Q: What does SCAN give for Li2CdSi [P-6m2, No. 187]?
A: The volume of the conventional unit cell is 71.99 Å³ and the number of formula units Z is 1.

Task: estimate the MACE-MPA-0 (machine-learned potential) result for Sr2WReO6 [Fm-3m, No. 225].
Answer: volume of the conventional unit cell (Z = 4) 538.7 Å³

Task: estimate the optPBE-vdW result for Cs2KMoBr6 [Fm-3m, No. 225].
Answer: volume of the conventional unit cell (40 atoms) 1504 Å³

Q: What does DFT-r2SCAN give for KScOCl2 [P4/mmm, No. 123]?
A: The volume of the conventional unit cell is 107.8 Å³ and the number of atoms in the cell is 5.

Q: What does LAK give for α-SnS [Pnma]?
A: The volume of the conventional unit cell (Z = 4) is 229.7 Å³ and the volume per atom is 28.71 Å³.

Task: estimate the rev-vdW-DF2 result for alpha-SnSe [Pnma, No. 62].
Answer: volume of the conventional unit cell 218.6 Å³ and number of atoms in the cell 8

Task: estimate the DFT-PBEsol result for A15 V3Au [Pm-3n].
Answer: volume of the conventional unit cell 111.1 Å³ and number of formula units Z 2

Q: What does DFT-HSE06 give for AgZn4 [C2/m, No. 12]?
A: The volume of the conventional unit cell is 154.5 Å³, the number of formula units Z is 2 and the volume per atom is 15.45 Å³.

Task: estimate the DFT-HSE06 result for CuTa2O6 [P-1, No. 2] (remark: not the ground state).
Answer: volume of the conventional unit cell (Z = 1) 113.1 Å³

Task: estimate the r2SCAN+U result for K2W4O13 [Fmm2].
Answer: volume of the conventional unit cell (76 atoms) 987.2 Å³

Task: estimate the rev-vdW-DF2 result for B2 RhAl [Pm-3m, No. 221].
Answer: volume of the conventional unit cell (2 atoms) 26.95 Å³

Q: What does DFT-r2SCAN give for V5Mn2Zn3 [Pmm2, No. 25]?
A: The volume of the conventional unit cell (Z = 8) is 1084 Å³ and the volume per atom is 13.55 Å³.